Lu3Se4Zr (Pm-3m) by DFT (PBEsol) => unit-cell volume 167.9 Å³, number of formula units Z 1